{"formula": "CoIrNi2Cu2", "sg": "C2/m", "xc": "rMS-RPBEl", "remark": "another spin order may be lower", "total magnetic moment [μB per formula unit]": 3.05}
{"formula": "HfTi3N2", "sg": "Amm2", "xc": "r²SCAN+rVV10", "total magnetic moment [μB per formula unit]": 0.00}
{"formula": "potassium hexafluoroiridate(IV)", "sg": "P-3m1", "xc": "GGA-PBE", "remark": "other calculations of this phase find no net moment", "total magnetic moment [μB per formula unit]": 1.00}
{"formula": "YSn2", "sg": "Cmmm", "xc": "r²SCAN", "total magnetic moment [μB per formula unit]": 0.00}
{"formula": "SrNdNi2Ge4", "sg": "Amm2", "xc": "r²SCAN", "remark": "4f moments left out", "total magnetic moment [μB per formula unit]": 0.00}
{"formula": "Li3BrCl2", "sg": "P-3m1", "xc": "HSE", "total magnetic moment [μB per formula unit]": 0.00}
{"formula": "Cu16Ta9Nb6WO48", "sg": "C2", "xc": "r²SCAN", "remark": "the magnetic order is undecided", "total magnetic moment [μB per formula unit]": 1.00}
{"formula": "tetrafluorosilane", "sg": "I-43m", "xc": "PBE+D3", "total magnetic moment [μB per formula unit]": 0.00}
{"formula": "L21 Ni2NbSn", "xc": "r²SCAN", "total magnetic moment [μB per formula unit]": 0.00}
{"formula": "Pd2ZnAl", "sg": "Fm-3m", "xc": "r²SCAN", "total magnetic moment [μB per formula unit]": 0.00}
{"formula": "V2MoS5Te", "sg": "P3m1", "xc": "LDA", "remark": "another spin order may be lower", "total magnetic moment [μB per formula unit]": 1.26}
{"formula": "Co2FeAl", "sg": "I4/mmm", "xc": "GGA-PBEsol", "total magnetic moment [μB per formula unit]": 4.95}
{"formula": "Fe4GaAl3", "sg": "I4/mmm", "xc": "r²SCAN", "total magnetic moment [μB per formula unit]": 0.00}
{"formula": "ZrMn6GaSi5", "sg": "P-6m2", "xc": "optPBE-vdW", "remark": "other calculations of this phase find no net moment", "total magnetic moment [μB per formula unit]": 10.03}
{"formula": "Re4Tc", "sg": "Cmcm", "xc": "r²SCAN", "total magnetic moment [μB per formula unit]": 0.00}
{"formula": "TlCl", "sg": "Pm-3m", "xc": "PBE0", "total magnetic moment [μB per formula unit]": 0.00}
{"formula": "Lu2IrPd", "sg": "Fm-3m", "xc": "GGA-PBEsol", "total magnetic moment [μB per formula unit]": 0.00}
{"formula": "BaCoF6", "sg": "R-3m", "xc": "r²SCAN", "remark": "other calculations of this phase find no net moment", "total magnetic moment [μB per formula unit]": 5.00}
{"formula": "C14H14NiO16", "sg": "P-1", "xc": "OFR2", "remark": "another spin order may be lower", "total magnetic moment [μB per formula unit]": 2.00}
{"formula": "In24RuAs7Te24", "sg": "Cm", "xc": "r²SCAN+rVV10", "total magnetic moment [μB per formula unit]": 0.00}
{"formula": "Sc2Rh3Ge", "sg": "P6_3/mmc", "xc": "r²SCAN", "total magnetic moment [μB per formula unit]": 0.00}
{"formula": "Ni2V3SbO8", "sg": "C2", "xc": "r²SCAN", "total magnetic moment [μB per formula unit]": 0.00}
{"formula": "Cd4BeTe5", "sg": "I-4m2", "xc": "r²SCAN+rVV10", "total magnetic moment [μB per formula unit]": 0.00}
{"formula": "MgZn3O4", "sg": "Cm", "xc": "r²SCANh", "total magnetic moment [μB per formula unit]": 0.00}
{"formula": "V2SSe2Te", "sg": "P3m1", "xc": "r²SCAN+D3(BJ)", "remark": "another spin order may be lower", "total magnetic moment [μB per formula unit]": 2.43}
{"formula": "HfTiCoNi", "sg": "F-43m", "xc": "r²SCAN", "total magnetic moment [μB per formula unit]": 0.02}
{"formula": "K2AlTaS5", "sg": "P-1", "xc": "r²SCAN+rVV10", "total magnetic moment [μB per formula unit]": 0.00}
{"formula": "C6H18CoHgN4Sb2Se5", "sg": "P-1", "xc": "r²SCAN+rVV10", "total magnetic moment [μB per formula unit]": 0.00}
{"formula": "BiAlO3", "sg": "Pnma", "xc": "optB86b-vdW", "total magnetic moment [μB per formula unit]": 0.00}
{"formula": "CuAlF6", "sg": "R-3", "xc": "r²SCAN", "total magnetic moment [μB per formula unit]": 2.0}
{"formula": "SrCa3Se4", "sg": "Pm-3m", "xc": "r²SCAN+rVV10", "total magnetic moment [μB per formula unit]": 0.00}
{"formula": "yttrium mononitride", "sg": "P6_3/mmc", "xc": "r²SCAN", "total magnetic moment [μB per formula unit]": 0.00}